With r2SCAN, we obtain for silver metaborate (C2/m, no. 12) a hole mass (harmonic mean over directions) of 1.972 m_e.

Calculations on SrCoNpO5 (C2/c) with r2SCAN+U shifted to the HSE06 gap yield a calculated onset above band gap of 0.79 eV, an onset of direct absorption at 10 per μm of 3.62 eV, a direct absorption at 589 nm of 0.00 per μm and an efficiency of an ideal solar cell 0.5 μm thick by direct absorption of 1.7 %.

Calculations on Nd3Ir4Ge13 (Pm-3n, no. 223) with r2SCAN yield a density of 9.49 g/cm³.

Calculations on Li2CoPt6Ga3 (I4/mmm, no. 139) with r2SCAN yield a formation energy of -0.67 eV per atom.

Calculations on ZrSb (P213) with r2SCAN yield a plasma energy of 3.8 eV, a root mean square Fermi speed of 0.54 ×10⁶ m/s, a states of both spins at Fermi level of 0.44 per eV per atom, an electron phonon coupling lambda of 0.29, a transport electron phonon coupling of 0.30 and a phonon energy below which half of the transport coupling lies of 18 meV.

With HSE06, we obtain for calcium magnesium nitride (P-3m1, no. 164) a magnetic moment of 0.00 μB per atom.

Calculations on Bi2FePd3O8 (P-1, no. 2) with r2SCAN+U yield an elastic constant (C11) of 147 GPa, an elastic constant (C12) of 69.1 GPa, an elastic constant (C13) of 60.2 GPa, an elastic constant (C22) of 254 GPa, an elastic constant (C23) of 88.0 GPa and an elastic constant (C33) of 202 GPa.

With r2SCAN, we obtain for RhCu3 (C2/m, no. 12) a formation energy of 0.04 eV per atom.

With GAM, we obtain for Cu2HgSiSe2S2 (Fmm2, no. 42) a volume of 22.8 Å³ per atom.

Calculations on Sc5SiSe5 (C2/m, no. 12) with r2SCAN yield an electrons per atom (filled shells, Sc 3d) of 1.8, a band centre from the Fermi level (filled shells, Sc 3d) of -3.28 eV, an electrons per atom (filled shells, Si 3p) of 3.4, a band centre from the Fermi level (filled shells, Si 3p) of -2.15 eV, an electrons per atom (filled shells, Se 4p) of 4.7 and a band centre from the Fermi level (filled shells, Se 4p) of -4.02 eV.

Calculations on AgNa2LaI6 (R3) with AM05 yield an electron effective mass of 1.28 electron masses.

Calculations on ScSb5O14 (P2_1, no. 4) with r2SCAN yield a formation energy of -1.75 eV per atom.

Calculations on V_{O} in schafarzikite-type zinc antimonite (Wyckoff position 8h (0.14, 0.4, 0), at the chemical potential limit most favourable to the defect) with r2SCAN with HSE06 band edges (remark: further charges may be stable) yield a formation energy with Fermi level at valence band top (charge +2) of -2.61 eV, a formation energy with Fermi level at valence band top (charge +1) of -0.35 eV and a formation energy with Fermi level at valence band top (charge 0) of 1.69 eV.

With HSE06, we obtain for a disordered solid solution of InScO3 (Ia-3, no. 206) a calculated band gap with spin-orbit coupling of 4.25 eV.

Calculations on V_{Se} in CsYCdSe3 (Cmcm, no. 63) (8f site at (0, 0.38, 0.54)) with r2SCAN+rVV10 with HSE06 band edges (remark: further charges may be stable) yield a transition level above valence band (+2/+1) of 0.90 eV, a transition level below conduction band (+2/+1) of 2.24 eV, a transition level above valence band (+1/0) of 1.14 eV and a transition level below conduction band (+1/0) of 1.99 eV.

With r2SCAN + spin-orbit coupling, we obtain for Ti4Ge(PO4)6 (R3, no. 146) a valence spin splitting of 0.00 meV and a conduction spin splitting of 3 meV.

Calculations on BaCaGeTe4 (I-4, no. 82) with r2SCAN+rVV10 yield a magnetic moment of 0.00 μB per atom.

With HSE06, we obtain for Pr2USe5 (Pnma, no. 62) (remark: 4f levels left out) a calculated least direct gap of 1.43 eV.

With r2SCAN+rVV10, we obtain for LiSiS2 (P2/c) a bulk modulus of 38 GPa.

With HSE06, we obtain for Si vacancy in β-Si3N4 (P63/m) (remark: v_Si can rearrange into a lower defect) a net spin moment (charge 0) of 2 μB, a net spin moment (charge -1) of 1 μB, a net spin moment (charge -2) of 0 μB and a net spin moment (charge -3) of 1 μB.

With HSE06, we obtain for Ni_{i} in a-In0.4O0.6 (mean value for the sites sampled) (remark: this method failed its lab check; a learned potential made the glass; only 1 of 6 sites gave a value) a transition level above valence band (+1/0) of 2.98 eV and a transition level below conduction band (+1/0) of -0.77 eV.

With r2SCAN, we obtain for Mn2Co3Ge (P-3m1, no. 164) a log moment slope with log volume of 0.31 and a hydrostatic bulk modulus of 208 GPa.

With SevenNet-l3i5 (machine-learned potential), we obtain for InAl2N3 (P3m1, no. 156) (remark: without LO-TO splitting) a highest zone-center phonon of 801 cm⁻¹.

With r2SCAN, we obtain for Mg4PdGa3 (P4/mmm, no. 123) a width of hyperbolic range of 0.00 eV and a mean interband ε2 from 800 to 2500 nm of 48.

Calculations on Li5NiF8 (Cmmm, no. 65) with r2SCAN+U yield an electron density of states mass of 5.8 m_e, an effective density of conduction states at 300 K of 3.5e+20 per cm³, a distance to the conduction bottom of the other spin of 1.49 eV, a hole mass of 25 m_e, a hole density of states mass of 15 m_e and an effective density of valence states at 300 K of 1.5e+21 per cm³.

Calculations on Er9Fe10Ge10 (Immm, no. 71) with r2SCAN yield a states at the Fermi level of 0.49 per eV per atom.

Calculations on MgHf2O5 (Cmcm, no. 63) (fixed MgNb2O5 cell) with r2SCAN yield an onset of strong absorption (10 per μm) of 6.021 eV, a reflectance at 589 nm of 10.32 %, a refractive index at 589 nm of 1.947, an extinction coefficient at 589 nm of 0.000, a refractive index at 193 nm of 2.788 and an extinction coefficient at 193 nm of 0.555.

Calculations on MgPd2Sb (Fm-3m, no. 225) with r2SCAN yield a nearest neighbours (Mg–Pd) of 2.81 Å and a nearest neighbours (Pd–Sb) of 2.81 Å.

Calculations on C14H13BrF4N2O (P-1, no. 2) with r2SCAN+rVV10 shifted to the HSE06 gap yield a refractive index at long wavelengths of 1.72, an electronic permittivity of 2.95, a refractive index at 589 nm of 1.76, a birefringence at long wavelengths of 0.181, a birefringence at 589 nm of 0.198 and a Abbe number of 24.

Calculations on CaCu3Si2 (C2/m, no. 12) with r2SCAN yield a wavelength (dip in reflectance) of 400 nm and a reflectance (dip in reflectance) of 39 %.

Calculations on LaAuO (R-3m) with r2SCAN + spin-orbit coupling yield a valence spin splitting of 0.00 meV, a valence spin splitting coefficient α of 0.00 eV Å, a conduction spin splitting of 0.00 meV and a conduction spin splitting coefficient α of 0.00 eV Å.

Calculations on n-type carriers in double perovskite Na2LiAlH6 with HSE06 + spin-orbit coupling yield a highest power factor over relaxation time (300 K) of 24 ×10¹⁰ W/(m K² s), a highest power factor over relaxation time (600 K) of 78 ×10¹⁰ W/(m K² s) and a highest power factor over relaxation time (900 K) of 130 ×10¹⁰ W/(m K² s).